Calculated properties

## GeSSe in C2/m
r2SCAN+D3(BJ) results
CBM effective mass: 0.56 mₑ

## YSc3Ga2N6 in P2/m
r²SCAN results
volume per atom: 11.4 Å³ per atom